Calculated properties

formula, space group, functional, remark, result
"CuAlTe₂(001) (I4̄2d)/InGaAs₂(001) (P4̄m2) [zincblende (100)] interface, coincidence cell 4", -, hybrid DFT (HSE06), not checked against measurements, VBO (CuAlTe₂ − InGaAs₂) 0.31 eV; CBO (CuAlTe₂ − InGaAs₂) 1.83 eV
Al₇Au₃Ca, No. 167, DFT (r2SCAN), -, minimum gold–aluminum bond distance d_min 2.59 Å; minimum calcium–gold bond distance d_min 3.24 Å
GaCo₂ScY, No. 44, DFT (r2SCAN), -, magnitude of C_Q(Ga) 37.6 MHz; highest-frequency Ga NQR line 20.8 MHz
Ga₃Rh₄Sc, No. 166, DFT (r2SCAN), "metallic, and in good metals electrons carry most of the heat", bulk/shear modulus ratio 2.40; speed of sound (longitudinal) 5.57 km s⁻¹; v_t 2.88 km s⁻¹; average sound velocity 3.23 km s⁻¹; Debye temperature T_D 397 K; minimum lattice contribution to the thermal conductivity 1.1 W/mK
Pt₁₂Mg₃Y, No. 123, DFT (r2SCAN), -, minimum magnesium–platinum bond distance d_min 2.77 Å; smallest platinum–platinum separation d_min 2.77 Å; minimum yttrium–platinum bond distance d_min 2.81 Å
C₁₂H₁₈O₂, No. 2, r2SCAN + spin-orbit coupling, -, valence-band spin splitting 0.00 meV; linear-in-k valence-band spin-splitting parameter 0.00 eV Å; conduction-band spin splitting 0.00 meV; spin-splitting coefficient α_CB 0.00 eV Å
Ni₉Mg₂Y, No. 166, r2SCAN + spin-orbit coupling, -, Y orbital magnetic moment (spin quantization axis along c) -0.002 Bohr magnetons
Ag₂BaTe₂, No. 139, hybrid DFT (HSE06), -, calculated electronic band gap 1.47 eV